crystal; space group; system; functional; result
hexagonal Be₃SrO₄; No. 190; conduction electrons; r²SCAN+SOC; "maximum PF/τ at 300 K 2.9 ×10¹⁰ W/(m K² s); maximum PF/τ at 600 K 8.0 ×10¹⁰ W/(m K² s); maximum PF/τ at 900 K 15 ×10¹⁰ W/(m K² s)"
rhombohedral Ag₂CeTeO₆; No. 148; -; r2SCAN meta-GGA; "electron occupation of the 5s subshell per tellurium atom 0.7; mean energy of the filled tellurium 5s states measured from the valence band edge -9.59 eV; electron occupation of the 5p subshell per tellurium atom 1.2; mean energy of the filled tellurium 5p states measured from the valence band edge -5.80 eV; electron occupation of the 2p subshell per oxygen atom 4.9; mean energy of the filled oxygen 2p states measured from the valence band edge -2.88 eV"